Calculated properties

| formula | space group | functional | remark | result |
|---|---|---|---|---|
| non-crystalline Sb-Se-Ge (36 at.% Se and 22 at.% Ge, balance Sb) | - | r²SCAN+rVV10 | a learned potential made the glass | density ρ 5.40 g/cc |
| Pd$_2$LaSbAs | P4/nmm, #129 | r2SCAN | - | density ρ 8.531 g/cc; avg. NN distance r$_{NN}$ 2.735 Å; cell parameter a 4.601 Å; c-axis length 10.08 Å; average distance between As and its 4 nearest neighbours 2.528 Å |
| C$_3$AsN$_3$F$_8$ | C2/c, #15 | r²SCAN+rVV10 | - | density ρ 2.71 g/cc; decomposition energy ΔE$_d$ (compound minus competing phases) 111 meV/atom; cohesion energy 4.54 eV atom⁻¹ |
| amorphous Co58B33Mn9 | - | r2SCAN | a learned potential made the glass | density ρ 7.715 g/cc; average atomic coordination 11.785; avg. bond length 2.346 Å; E$_{form}$ -0.066 eV atom⁻¹ |